Calculated properties

## (001) CuThCsPo<sub>3</sub> surface (P2<sub>1</sub>/m, no. 11)
r2SCAN+rVV10 results
E<sub>surf</sub>: 0.27 J m⁻²